r²SCAN+rVV10 run on amorphous Si79K21 oxide (remark: a learned potential made the glass; this method failed its lab check; its conductivities tend to be low) finished: diffuson thermal conductivity (Allen-Feldman) at 300 K = 0.789 W/m-K, coefficient of thermal diffusivity at 300 K = 0.469 mm²/s
r²SCAN+rVV10 run on amorphous As13Te87 (remark: a learned potential made the glass; this method failed its lab check; its conductivities tend to be low) finished: diffuson thermal conductivity (Allen-Feldman) at 300 K = 0.144 W/m-K, coefficient of thermal diffusivity at 300 K = 0.125 mm²/s
r²SCAN+rVV10 run on a-Ga₀.₃₉Zn₀.₃₉In₀.₂₂Ox (remark: a learned potential made the glass; this method failed its lab check; its conductivities tend to be low) finished: diffuson thermal conductivity (Allen-Feldman) at 300 K = 0.774 W/m-K, coefficient of thermal diffusivity at 300 K = 0.301 mm²/s
r²SCAN+rVV10 run on amorphous Ge25Sb18Se57 (remark: a learned potential made the glass; this method failed its lab check; its conductivities tend to be low) finished: diffuson thermal conductivity (Allen-Feldman) at 300 K = 0.164 W/m-K, coefficient of thermal diffusivity at 300 K = 0.121 mm²/s